Computed values

Compound	Space group	Theory	Result
Ca2Au15Bi2	R-3m	r2SCAN	hull distance 38 meV/atom; crystal binding energy relative to isolated atoms 3.41 eV/atom; DOS at EF 0.32 per eV per atom; bare Sommerfeld coefficient 14.4 mJ/(mol K²); ρ 14.58 g/cm³; SOC-corrected formation energy -0.245 eV/atom
ThSnS	P4/nmm	r2SCAN	hull distance 0.0 meV/atom; crystal binding energy relative to isolated atoms 5.56 eV/atom; DOS at EF 0.34 per eV per atom; bare Sommerfeld coefficient 2.43 mJ/(mol K²); ρ 8.50 g/cm³; SOC-corrected formation energy -1.503 eV/atom
Mg7Zn2	P-3m1	r2SCAN	hull distance 55 meV/atom; crystal binding energy relative to isolated atoms 1.66 eV/atom; DOS at EF 0.37 per eV per atom; bare Sommerfeld coefficient 7.83 mJ/(mol K²); ρ 2.75 g/cm³
Y3Si2	P4/mbm	r2SCAN	hull distance 29 meV/atom; crystal binding energy relative to isolated atoms 5.12 eV/atom; DOS at EF 0.50 per eV per atom; bare Sommerfeld coefficient 5.85 mJ/(mol K²); ρ 4.49 g/cm³
Sr3Mg2Al4	C2/m	r2SCAN	hull distance 72 meV/atom; crystal binding energy relative to isolated atoms 2.74 eV/atom; DOS at EF 0.47 per eV per atom; bare Sommerfeld coefficient 9.90 mJ/(mol K²); ρ 2.68 g/cm³
IrGa4Al	I4/mcm	r2SCAN	hull distance 20 meV/atom; crystal binding energy relative to isolated atoms 4.03 eV/atom; DOS at EF 0.39 per eV per atom; bare Sommerfeld coefficient 5.46 mJ/(mol K²); ρ 8.30 g/cm³; SOC-corrected formation energy -0.340 eV/atom
CeAuGeH	P4/nmm	r2SCAN	hull distance 8 meV/atom; crystal binding energy relative to isolated atoms 4.08 eV/atom; DOS at EF 0.61 per eV per atom; bare Sommerfeld coefficient 5.72 mJ/(mol K²); ρ 9.92 g/cm³; SOC-corrected formation energy -0.685 eV/atom
RbAuSb	Imma	r2SCAN+rVV10	hull distance 35 meV/atom; crystal binding energy relative to isolated atoms 2.92 eV/atom; DOS at EF 0.06 per eV per atom; bare Sommerfeld coefficient 0.42 mJ/(mol K²); ρ 6.94 g/cm³; SOC-corrected formation energy -0.429 eV/atom